Simulation summary

According to r2SCAN, Ba$_2$Zn$_4$InAl$_3$ [P$\bar{4}$m2, No. 115] has a width of the hyperbolic region of 0.00 eV and a ⟨ε$_2$^inter⟩ (800–2500 nm) of 21.

At the r2SCAN level, tin-119 Mössbauer spectra of Sr$_5$In$_5$Sn [P$\bar{6}$m2, No. 187] shows a Sn isomer shift relative to CaSnO$_3$ or SnO$_2$ of 2.00 mm/s.

According to r²SCAN + SOC, CuMgScSe3 [P21/m] has a valence-band spin splitting Δ$_v$ of 0.00 meV, a valence-band spin-splitting constant of 0.00 eV Å, a spin-splitting energy ΔE (CB) of 0.00 meV and a CB spin-splitting coefficient α of 0.00 eV Å.

According to r2SCAN, V$_4$CoRh$_4$ [I4/mmm, No. 139] has a theoretical density of 9.42 g/cm³.

According to r2SCAN, Sm$_3$MnGaS$_7$ [P6$_3$, No. 173] has an average Bader volume of Sm of 17.7 Å³, an average Bader volume of Mn of 10.8 Å³, an average Bader volume of Ga of 11.6 Å³ and an average Bader volume of S of 26.3 Å³.

According to PET-OMat-S (machine-learned potential), La$_4$CuIn$_3$ [Pmm2, No. 25] (under uniaxial strain of +1% in the [010] direction) (remark: without LO-TO splitting) has a top zone-centre optical mode of 151 cm^-1.

According to r²SCAN+U, V$_4$O$_7$F$_5$ [P1, No. 1] has a mean atomic volume of 12.5 A^3/atom.

According to r²SCAN+rVV10, IrNi [P4/mmm, No. 123] has a density of states within about 0.2 eV of the Fermi energy of 1.061 states/eV per atom, a ⟨v$_F$⟩ of 4.072 10⁵ m/s, a direction-averaged Drude plasma frequency of 7.440 eV, an in-plane Drude plasma frequency of 7.616 eV, an unscreened plasma frequency along c of 7.076 eV and a product of resistivity and electron mean free path, averaged over directions of 4.936 10⁻¹⁶ Ω m².